Simulation summary

When a random alloy of CdSe0.886S0.114 (space group F-43m) is calculated with r2SCAN+rVV10, the E_form is -0.73 eV atom⁻¹. We ran HSE06 on Rh2CoAl4 (space group #166) and found that its E_form is -0.84 eV atom⁻¹.